Simulation summary

a learned potential, harmonic, at constant volume, without any electrons' part, on a structure that the potential relaxed and DFT didn't run on orthorhombic K₄GeSe₄ in No. 62 finished: harmonic heat capacity at 298 K by a learned potential = 216.0 J/(mol K)
r2SCAN run on rhombohedral intermetallic Zn₄Ga in No. 166 finished: energy above hull (E_hull) = 58 meV atom⁻¹, atomization energy per atom = 1.69 eV atom⁻¹, Fermi-level density of states = 0.29 per eV per atom, unrenormalised electronic heat capacity coefficient = 3.35 mJ/(mol K²), ρ = 7.31 g/cm³
PBEsol+DMFT run on CuNiO2 in R-3m finished: Sommerfeld coefficient = 36.972 mJ/(mol K²)
r2SCAN run on CsNH2SO3 in P21/c finished: isochoric molar heat capacity at 50 K = 44.8 J/(mol K), isochoric molar heat capacity at 100 K = 66.4 J/(mol K), isochoric molar heat capacity at 200 K = 92.0 J/(mol K), isochoric molar heat capacity at 298 K = 112.8 J/(mol K), isochoric molar heat capacity at 600 K = 151.2 J/(mol K), isochoric molar heat capacity at 1000 K = 172.0 J/(mol K)
PET-OMat, harmonic, at constant volume, on a structure that the potential relaxed and DFT didn't run on Er2Al3N5 in Pmn21 finished: harmonic heat capacity at 298 K by a learned potential = 178 J/(mol K)
a learned potential, harmonic, at constant volume, without any electrons' part, on a structure that the potential relaxed and DFT didn't run on monoclinic AlSi₃C₃N in No. 6 finished: harmonic heat capacity at 298 K by a learned potential = 108.8 J/(mol K)
r2SCAN run on monoclinic intermetallic Sc₂Ru₃Al₂ in No. 12 finished: energy above hull (E_hull) = 58 meV atom⁻¹, atomization energy per atom = 5.49 eV atom⁻¹, Fermi-level density of states = 0.22 per eV per atom, unrenormalised electronic heat capacity coefficient = 3.57 mJ/(mol K²), ρ = 6.80 g/cm³
r2SCAN run on orthorhombic palladium silver telluride Pd₁₄AgTe in No. 38 finished: energy above hull (E_hull) = 45 meV atom⁻¹, atomization energy per atom = 3.95 eV atom⁻¹, Fermi-level density of states = 1.15 per eV per atom, unrenormalised electronic heat capacity coefficient = 43.4 mJ/(mol K²), ρ = 11.56 g/cm³, DFT+SOC formation energy = -0.041 eV atom⁻¹
r2SCAN run on tetragonal intermetallic Mn₂Au₆Ga in No. 136 finished: energy above hull (E_hull) = 31 meV atom⁻¹, atomization energy per atom = 3.54 eV atom⁻¹, Fermi-level density of states = 0.32 per eV per atom, unrenormalised electronic heat capacity coefficient = 6.75 mJ/(mol K²), ρ = 15 g/cm³, DFT+SOC formation energy = -0.232 eV atom⁻¹
PBEsol+DMFT at 600 K with a fixed double counting run on tetragonal zirconium titanium germanide ZrTi₂Ge in No. 86, double counting: fixed, bands: pbesol, kelvin: 600 finished: magnetic-ion character at the poorer band edge in DMFT, set to 0 if gapless or if a wide band determines the gap = 0.00 %, electronic heat capacity coefficient by DMFT = 14.56 mJ/(mol K²)
r2SCAN run on NiIn finished: ΔV/V on formation from the elements = -7.49 %, ΔH_f = -42.92 kJ/mol, decomposition energy (compound minus competing phases) = -7.08 kJ/mol
r²SCAN+rVV10 run on triclinic C₁₆H₂₄Mn₂N₂O₁₀ in No. 2 finished: isochoric molar heat capacity at 50 K = 124 J/(mol K), isochoric molar heat capacity at 100 K = 254 J/(mol K), isochoric molar heat capacity at 200 K = 410 J/(mol K), isochoric molar heat capacity at 298 K = 529 J/(mol K), isochoric molar heat capacity at 600 K = 832 J/(mol K), isochoric molar heat capacity at 1000 K = 1048 J/(mol K)
r2SCAN run on monoclinic intermetallic La₃PtGa₃ in No. 12 finished: energy above hull (E_hull) = 66 meV atom⁻¹, atomization energy per atom = 4.56 eV atom⁻¹, Fermi-level density of states = 0.72 per eV per atom, unrenormalised electronic heat capacity coefficient = 11.83 mJ/(mol K²), ρ = 7.65 g/cm³, DFT+SOC formation energy = -0.845 eV atom⁻¹
PBEsol+DMFT run on tetragonal intermetallic Ti₃In (100) surface in No. 139, 4.0 Å thick film finished: Sommerfeld coefficient = 26.688 mJ/(mol K²)
r2SCAN run on rhombohedral intermetallic LaMg₂Au₂Sn₂ in No. 166 finished: energy above hull (E_hull) = 51 meV atom⁻¹, atomization energy per atom = 3.57 eV atom⁻¹, Fermi-level density of states = 0.28 per eV per atom, unrenormalised electronic heat capacity coefficient = 4.62 mJ/(mol K²), ρ = 8.50 g/cm³, DFT+SOC formation energy = -0.627 eV atom⁻¹
PBEsol+DMFT run on tetragonal dysprosium nickel antimonide DyNiSb₂ in No. 129 finished: Sommerfeld coefficient = 6.736 mJ/(mol K²)
r2SCAN run on monoclinic uranium neptunium hafnium nitride U₂NpHfN₄ in No. 10 finished: energy above hull (E_hull) = 20 meV atom⁻¹, atomization energy per atom = 6.75 eV atom⁻¹, Fermi-level density of states = 0.64 per eV per atom, unrenormalised electronic heat capacity coefficient = 12.00 mJ/(mol K²), ρ = 14.14 g/cm³, DFT+SOC formation energy = -1.671 eV atom⁻¹
r2SCAN run on rock-salt AgCl finished: vibrational entropy at 50 K = 21.0 J/(mol K), vibrational entropy at 100 K = 45.4 J/(mol K), vibrational entropy at 200 K = 76.6 J/(mol K), vibrational entropy at 298 K = 95.8 J/(mol K), vibrational entropy at 600 K = 130.2 J/(mol K), vibrational entropy at 1000 K = 155.6 J/(mol K) [expt.: standard entropy = 22.97 cal/(mol K) (298 K, low-temperature calorimetry)]
r2SCAN run on hexagonal Ru in No. 194 finished: superconducting pairing gap = 1.6 meV, spread in the pairing gap Δ = 34 %, London penetration depth λ_L = 32 nm, coherence length in the superconducting state = 41 nm, electronic heat capacity coefficient renormalised by electron-phonon coupling = 4.7 mJ/(K² mol of formula units), DOS at E_F summed over both spin channels = 1.05 per eV per atom [expt.: Ru (A3, P63/mmc): Sommerfeld coefficient = 2.8 mJ/(mol K²)]
r2SCAN run on CrNi3Rh12 in P4/mmm finished: energy above hull (E_hull) = 13 meV atom⁻¹, atomization energy per atom = 5.20 eV atom⁻¹, Fermi-level density of states = 0.92 per eV per atom, unrenormalised electronic heat capacity coefficient = 34.7 mJ/(mol K²), ρ = 11.47 g/cm³
r2SCAN run on Cu₃Sn alloyed with Ga at 4 of 10 Sn positions finished: ΔV/V on formation from the elements = -9.17 %, ΔH_f = -0.0389 eV/atom, decomposition energy (compound minus competing phases) = 0.015 eV/atom
r2SCAN run on Y4AsS2 in C2/m finished: energy above hull (E_hull) = 111 meV atom⁻¹, atomization energy per atom = 5.33 eV atom⁻¹, Fermi-level density of states = 0.45 per eV per atom, unrenormalised electronic heat capacity coefficient = 7.35 mJ/(mol K²), ρ = 4.73 g/cm³
r2SCAN run on tetragonal intermetallic CaCu₂In₉ in No. 141 finished: energy above hull (E_hull) = 138 meV atom⁻¹, atomization energy per atom = 2.67 eV atom⁻¹, Fermi-level density of states = 0.33 per eV per atom, unrenormalised electronic heat capacity coefficient = 9.4 mJ/(mol K²), ρ = 6.83 g/cm³
r²SCAN+rVV10 run on cubic lead selenide PbSe₂ in No. 205 finished: vibrational entropy at 50 K = 39.0 J/(mol K), vibrational entropy at 100 K = 76.2 J/(mol K), vibrational entropy at 200 K = 122.7 J/(mol K), vibrational entropy at 298 K = 151.5 J/(mol K), vibrational entropy at 600 K = 203.1 J/(mol K), vibrational entropy at 1000 K = 241.2 J/(mol K)
r2SCAN run on orthorhombic intermetallic Ti₆Co₂Zn in No. 71 finished: energy above hull (E_hull) = 112 meV atom⁻¹, atomization energy per atom = 4.47 eV atom⁻¹, Fermi-level density of states = 0.83 per eV per atom, unrenormalised electronic heat capacity coefficient = 17.64 mJ/(mol K²), ρ = 5.64 g/cm³
r²SCAN+DMFT at 600 K with a fixed double counting run on ZrCoRhIn in F-43m, double counting: fixed, bands: r2scan, kelvin: 600 finished: magnetic-ion character at the poorer band edge in DMFT, set to 0 if gapless or if a wide band determines the gap = 0.00 %, electronic heat capacity coefficient by DMFT = 26.4 mJ/(mol K²)
PBEsol+DMFT run on V5Fe in Cmmm finished: Sommerfeld coefficient = 17.718 mJ/(mol K²)
r2SCAN run on NaLaCu2P2 in P-3m1 finished: energy above hull (E_hull) = 0.0 meV atom⁻¹, atomization energy per atom = 4.09 eV atom⁻¹, Fermi-level density of states = 0.11 per eV per atom, unrenormalised electronic heat capacity coefficient = 1.56 mJ/(mol K²), ρ = 5.09 g/cm³
r2SCAN run on orthorhombic intermetallic Pd₈GaSn₂ in No. 71 finished: energy above hull (E_hull) = 70 meV atom⁻¹, atomization energy per atom = 4.30 eV atom⁻¹, Fermi-level density of states = 0.36 per eV per atom, unrenormalised electronic heat capacity coefficient = 9.3 mJ/(mol K²), ρ = 10.79 g/cm³, DFT+SOC formation energy = -0.464 eV atom⁻¹
r²SCAN, harmonic, at constant volume run on monoclinic gallium aluminum nitride GaAl₂N₃ in No. 8 finished: harmonic phonon specific heat C_ph at 298 K using the r2SCAN functional = 94.2 J/(mol K)
r2SCAN run on Zr2Ir6B in P4/mmm finished: energy above hull (E_hull) = 93 meV atom⁻¹, atomization energy per atom = 7.50 eV atom⁻¹, Fermi-level density of states = 0.37 per eV per atom, unrenormalised electronic heat capacity coefficient = 7.92 mJ/(mol K²), ρ = 16.85 g/cm³, DFT+SOC formation energy = -0.767 eV atom⁻¹
PBEsol+DMFT run on tetragonal barium manganese carbide BaMn₂C₂ in No. 139 finished: Sommerfeld coefficient = 30.655 mJ/(mol K²)